compound & space group & method & remark & formation energy [eV per atom] & experiment \\
\hline
Ba$_{2}$Cu$_{3}$CmO$_{6}$ & #123 & r2SCAN & - & -2.06 & - \\
CrMoF6 & R-3 & r2SCAN+U & - & -2.92 & - \\
BeTlCsBr$_{4}$ & #11 & r2SCAN+rVV10 & - & -1.42 & - \\
ordered Sr$_{0.5}$Ca$_{0.5}$SnO$_{3}$ & #59 & HSE06 & - & -2.23 & - \\
Sr4Zn3Si & Pmm2 & r2SCAN & - & -0.28 & - \\
ordered Rb$_{0.25}$K$_{0.25}$Na$_{0.5}$Li$_{3}$SiO$_{4}$ & #87 & r2SCAN & - & -2.51 & - \\
trigermanium tetranitride & #215 & r2SCAN & - & 0.02 & Ge3N4 (phase not stated): formation enthalpy = -15.7 kcal/mol (298 K) \\
Ga$_{6}$Ni$_{4}$Ca & #187 & HSE06 & - & -0.43 & - \\
GaN$_{4}$ & #12 & RPA@PBEsol & doubtful: it includes the strain energy of another functional's geometry & 0.83 & - \\
wurtzite-stannite Cu2ZnGeS4 & Pmn21 & r2SCAN & - & -0.56 & - \\
Zr$_{2}$Na$_{4}$Si$_{3}$O$_{12}$ & #167 & r2SCAN & - & -2.98 & formation enthalpy = -1519.3 kcal/mol (298 K) \\
Nb$_{3}$CSb & #63 & r2SCAN & - & -0.45 & - \\
NbVRe2B4 & Amm2 & PET-OMAD-S (machine-learned potential) & - & -0.56 & - \\
AgAu6Al2 & Amm2 & r2SCAN & - & -0.15 & - \\
AlGa$_{2}$Pt$_{2}$ & #164 & r2SCAN & - & -0.79 & - \\
Sr(SCN)2 & C2/c & r2SCAN & - & -0.56 & - \\
NiScGe & #186 & LDA & doubtful: it includes the strain energy of another functional's geometry & -0.79 & - \\
Mg4Pd3 & R-3 & r2SCAN & - & -0.62 & - \\
In$_{3}$Se$_{2}$S$_{2}$ & #8 & r2SCAN+rVV10 & - & -0.65 & - \\
HgCu$_{2}$GeTe$_{4}$ & #40 & PET-MAD-S 1.6 (machine-learned potential) & - & -0.10 & - \\
RhBO3 & P6322 & r2SCAN & - & -1.67 & - \\
FrFeS2 & C2/c & r2SCAN+rVV10 & - & -1.06 & - \\
Na2WO4 & Fd-3m & PBEsol & - & -2.17 & formation enthalpy = -370.2 kcal/mol (298 K) \\
AmPdSr$_{2}$O$_{6}$ & #14 & r2SCAN & - & -2.37 & - \\